Computed values

When C6ILi [P3, no. 143] is calculated with r2SCAN, the cell volume (Z = 7) is 815.4 Å³ and the volume per atom is 14.56 Å³.

We ran r2SCAN on LiScSi2Sr2 [Ibam, no. 72] and found that its unit cell volume is 626.4 Å³ and its number of atoms in the cell is 24.

We ran PBE+D3(BJ) on Sb2PAsS6 [Cm] and found that its cell volume V is 486.5 Å³ and its number of atoms in the cell is 20.

When CuNiSn2 [P-3m1, no. 164] is calculated with r2SCAN+rVV10, the unit cell volume (4 atoms) is 69.92 Å³.

We ran SOGGA on rhombohedral CsGeBr3 [R3m] and found that its unit cell volume (hexagonal axes) is 484.0 Å³ and its number of formula units Z is 3.

We ran r2SCAN on Sr2La10Ga10HfSiO36 [P3] and found that its volume of the conventional unit cell (Z = 1) is 706.8 Å³ and its volume per atom is 11.78 Å³.

When Cu2GePbS4 [I-42m, no. 121] is calculated with HSE06, the cell volume (16 atoms) is 340.2 Å³ and the volume per atom is 21.26 Å³.

When As3Ba2FMn3 [R-3m, no. 166] is calculated with r2SCAN+rVV10, the unit cell volume (hexagonal axes, 54 atoms) is 1288 Å³ and the volume per atom is 23.85 Å³.